rev-vdW-DF2 predicts that Sn2Cd2SeTe3 (space group Pmm2) has a volume of the conventional unit cell of 231.2 Å³, a number of formula units Z of 1 and a volume per atom of 28.91 Å³.
PET-OMat-S (machine-learned potential) predicts that PbSn₂HgSe₄ (space group Cmmm) has a volume of the conventional unit cell of 440.4 Å³ and a number of atoms in the cell of 16.
r²SCAN+D3(BJ) gives Mg₂AlGaS₅ (space group C2/m) a volume of the conventional unit cell (Z = 4) of 708.3 Å³.
r²SCAN predicts that Na₃GaCr₂Se₆ (space group C2/m) has a volume of the conventional unit cell of 504.0 Å³ and a number of formula units Z of 2.
HSE predicts that V₂NbMoC₃ (space group R3m) has a volume of the conventional unit cell (hexagonal axes) of 222.3 Å³ and a number of atoms in the cell of 21.
PET-MAD-S 1.6 (machine-learned potential) gives Pb₄CI₄ (space group I4/mmm) a volume of the conventional unit cell (Z = 2) of 575.4 Å³.
r²SCAN gives CoNiAl (space group P3m1) (remark: doubtful) a volume of the conventional unit cell (6 atoms) of 71.93 Å³.
r²SCAN gives WFeAl4 (space group P4/mmm) a volume of the conventional unit cell (6 atoms) of 84.12 Å³ and a volume per atom of 14.02 Å³.